NdAs2O4Cl in P4/mmm by sX-LDA (remark: another spin order may be lower) => net moment 2.99 μB/formula unit
B4CN4 in No. 167 by r²SCAN => net moment per formula unit 0.00 μB
V2W2O11 in P-1 by r2SCAN+U => total magnetic moment per formula unit 0.00 μB
GaAlTe2 in R3m by HSE06+D3 => total spin moment per formula unit 0.00 μB
Ca(OH)2 in P-3m1 by r2SCAN+rVV10 => magnetic moment 0.00 μB/formula unit
ZrMoMnOs in I-4m2 by r²SCAN => total spin moment 0.00 μB/formula unit
VNi2Pb in No. 225 by PBE (remark: doubtful; another spin order may be lower) => total spin moment 1.46 μB per formula unit
Li10Ni27Sn3O40 in No. 1 by r2SCAN+U (remark: the magnetic order is undecided) => net magnetic moment per f.u. 4.0 Bohr magnetons
Li2BeGe in No. 194 by r²SCAN => net magnetic moment per f.u. 0.00 Bohr magnetons
Zr4NbC5 in No. 139 by r²SCAN => magnetic moment 0.00 μB/formula unit
Ti7N9 in No. 123 by r²SCAN => net moment per formula unit 0.00 μB
benitoite-type BaSi4O9 by HSE06 => net moment 0.00 μB/formula unit
Co2Ni2IrAl5 in No. 10 by LDA => net magnetic moment 0.00 μB per formula unit
FePt2Ni in No. 119 by PBEsol (remark: another spin order may be lower) => net magnetic moment per f.u. 4.29 Bohr magnetons
FeCuAl2 in No. 139 by r²SCAN => total spin moment 0.00 μB per formula unit
ScNi3 in Pm-3m by r²SCAN => net moment 0.62 μB/formula unit
CoSnO3 in No. 148 by PBEsol+U (remark: other calculations of this phase find no net moment) => net magnetic moment per f.u. 3.00 Bohr magnetons
Ba7NiIn2 in No. 44 by r²SCAN => total spin moment 0.94 μB per formula unit
RbKSnSi3As6 in No. 15 by r²SCAN => net magnetic moment 0.00 μB per formula unit
Fe3Ir4In in No. 47 by PBEsol (remark: another spin order may be lower) => net magnetic moment 12.23 μB/formula unit
leiteite (ZnAs2O4) by r2SCAN+rVV10 => total magnetic moment 0.00 μB/formula unit
Be2TeSe in No. 122 by r²SCAN => magnetic moment per formula unit 0.00 μB
Sr2IrO4 in No. 10 by optB88-vdW (remark: another spin order may be lower) => magnetic moment 1.00 μB per formula unit
CsFe2SbP in No. 63 by HSE06 (remark: another spin order may be lower) => net magnetic moment 5.0 μB/formula unit
LaTi2Mn3 in No. 123 by r2SCAN+SOC (remark: doubtful; another spin order may be lower) => total magnetic moment per formula unit 5.79 μB
Y16CuW7O48 in P1 by r²SCAN (remark: the magnetic order is undecided) => net magnetic moment 1.00 μB per formula unit
AgBeGaTe3 in Cm by r2SCAN+rVV10 => total magnetic moment per formula unit 0.00 μB
KTaWSi4N8 in No. 25 by r²SCAN => magnetic moment 0.00 μB per formula unit
Al3BN4 in No. 8 by HSE06 => magnetic moment 0.00 μB per formula unit
HgGa2GeAs4 in No. 121 by r2SCAN+rVV10 => total spin moment per formula unit 0.00 μB
LaReB4 in No. 55 by r2SCAN+rVV10 => magnetic moment 0.00 μB per formula unit
AgZn2AlS4 in I-42m by HSE06 => net magnetic moment 0.00 μB/formula unit